Calculated properties

compound & space group & theory & result \\
\hline
La2Ir3In5 & Cmc21 & r²SCAN & unit cell volume (Z = 4) 894.4 Å³ \\
CaPbTe2 & P4/mmm & vdW-DF-cx & unit cell volume (4 atoms) 132.8 Å³; volume per atom 33.20 Å³ \\
orthorhombic bismuth metasilicate & Cmc2$_{1}$, orthorhombic & HSE & unit cell volume (32 atoms) 451.2 Å³ \\
Cd3Be2SeTe4 & I-4m2 & CAM-B3LYP & unit cell volume 572.2 Å³; number of formula units Z 2 \\
tetragonal In$_{3}$AlP$_{2}$Sb$_{2}$ & P-4m2, tetragonal & r²SCAN & unit cell volume 227.9 Å³; number of formula units Z 1; volume per atom 28.49 Å³ \\
tetragonal AlRhCu$_{2}$ & P4/mmm, tetragonal & GGA-PBE & unit cell volume 51.78 Å³; number of atoms in the cell 4 \\
cubic TaGaF$_{6}$ & Fm-3m, cubic & r2SCANh & unit cell volume (32 atoms) 744.8 Å³; volume per atom 23.27 Å³ \\
Au2TaF3 & P1 & r²SCAN & unit cell volume 1147 Å³; number of atoms in the cell 72 \\